Computed values

According to r²SCAN, Sn2Pt5Rh (Pbam) has a volume-specific absorption cross-section σ_abs/V of a small sphere in H₂O (400–700 nm) of 9.7 μm²/μm³ and a volume-specific absorption cross-section σ_abs/V of a small sphere in H₂O (700–1350 nm) of 2.0 μm²/μm³.

According to r²SCAN, Sc5Mg2RuRh2 (P4/mbm) has a volume-specific absorption cross-section σ_abs/V of a small sphere in H₂O (400–700 nm) of 17 μm²/μm³ and a volume-specific absorption cross-section σ_abs/V of a small sphere in H₂O (700–1350 nm) of 4.7 μm²/μm³.

According to r²SCAN, In2AuAg6 (C2/m) has a volume-specific absorption cross-section σ_abs/V of a small sphere in H₂O (400–700 nm) of 19 μm²/μm³ and a volume-specific absorption cross-section σ_abs/V of a small sphere in H₂O (700–1350 nm) of 1.8 μm²/μm³.

According to r²SCAN, germanium monoarsenide (I4mm) has a volume-specific absorption cross-section σ_abs/V of a small sphere in H₂O (400–700 nm) of 7.1 μm²/μm³ and a volume-specific absorption cross-section σ_abs/V of a small sphere in H₂O (700–1350 nm) of 3.0 μm²/μm³.